Calculated properties

strontium gadolinium tantalate [No. 87] by HSE06 => volume of the conventional unit cell (Z = 2) 287.8 Å³
LaMnSi2 [No. 63] by r2SCAN => volume of the conventional unit cell 314.1 Å³, number of formula units Z 4
Co4HfZrSi4 [No. 12] by r2SCAN => volume of the conventional unit cell 263.4 Å³, number of atoms in the cell 20
Cd3Be3S5Te [No. 156] by SevenNet-0 (machine-learned potential) => volume of the conventional unit cell 253.0 Å³, number of atoms in the cell 12
Pt4GaSi3 [No. 6] by r2SCAN => volume of the conventional unit cell 121.8 Å³, number of atoms in the cell 8, volume per atom 15.22 Å³
SnSi2 [C2/m] by PBEsol => volume of the conventional unit cell (Z = 8) 574.3 Å³
MgY2CrB [No. 123] by MACE-MPA-0 (machine-learned potential) => volume of the conventional unit cell (5 atoms) 107.5 Å³
Au2ZnSnSeTe3 [No. 8] by r2SCAN => volume of the conventional unit cell 482.2 Å³, number of atoms in the cell 16, volume per atom 30.14 Å³
In6P4SbAs [Cm] by PET-MAD-S 1.6+D3(BJ) (machine-learned potential) => volume of the conventional unit cell 651.9 Å³, number of formula units Z 2, volume per atom 27.16 Å³
Ir4BSi [No. 12] by MACE-MPA-0 (machine-learned potential) => volume of the conventional unit cell (12 atoms) 166.9 Å³, volume per atom 13.91 Å³
MnRh6Pt [No. 123] by r2SCAN => volume of the conventional unit cell 111.4 Å³, number of formula units Z 1
Sr2Mg2SiGe [No. 99] by PBEsol => volume of the conventional unit cell (6 atoms) 152.1 Å³
Na3AuBr4 [No. 139] by PBE => volume of the conventional unit cell (16 atoms) 426.7 Å³, volume per atom 26.67 Å³
Sc5Co2Bi [No. 123] by r²SCAN+rVV10 => volume of the conventional unit cell (Z = 1) 157.8 Å³, volume per atom 19.73 Å³
ZrV2Al5 [No. 139] by r2SCAN => volume of the conventional unit cell 251.4 Å³, number of formula units Z 2
Mn3Ge2Sb [No. 187] by r2SCAN => volume of the conventional unit cell 102.1 Å³, number of formula units Z 1
Ru3OsTe4Se4 [No. 12] by MACE-MPA-0 (machine-learned potential) => volume of the conventional unit cell 513.6 Å³, number of atoms in the cell 24
C15H12CrN2O2S2 [No. 2] by r²SCAN+rVV10 => volume of the conventional unit cell 723.5 Å³, number of formula units Z 2
CuAuSn [No. 139] by PBEsol => volume of the conventional unit cell (12 atoms) 212.5 Å³
BaIrRhB2 [No. 119] by r2SCAN => volume of the conventional unit cell (Z = 2) 176.3 Å³
Mg2Al6N [No. 225] by PET-MAD-S 1.6 (machine-learned potential) => volume of the conventional unit cell (Z = 4) 572.3 Å³
In4Al2P3As3 [No. 156] by r2SCAN => volume of the conventional unit cell (Z = 1) 301.9 Å³
MgPb2S2Se [P3m1] by PBEsol => volume of the conventional unit cell (Z = 1) 182.5 Å³, volume per atom 30.41 Å³
In2Ga13SbO24 [No. 1] by r²SCANh => volume of the conventional unit cell (Z = 1) 446.4 Å³